{"compound": "TiTaB2 (titanium tantalum boride)", "space_group": "Amm2, #38", "method": "DFT (r2SCAN)", "ħω_p [eV]": 4.99, "r.m.s. Fermi speed [×10⁵ m/s]": 5.33, "ρ_0 × λ [×10⁻¹⁶ Ω m²]": 11.1, "plasma frequency along the direction where it is lowest [eV]": 3.81, "largest principal plasma frequency [eV]": 6.69, "resistivity scaling figure of merit ρλ for the best axis [×10⁻¹⁶ Ω m²]": 6.43}
{"compound": "CoRuIr6", "space_group": "P4/mmm", "method": "DFT (r2SCAN)", "ħω_p [eV]": 5.38, "r.m.s. Fermi speed [×10⁵ m/s]": 4.60, "ρ_0 × λ [×10⁻¹⁶ Ω m²]": 8.65, "plasma frequency along the direction where it is lowest [eV]": 5.18, "largest principal plasma frequency [eV]": 5.47, "resistivity scaling figure of merit ρλ for the best axis [×10⁻¹⁶ Ω m²]": 8.33}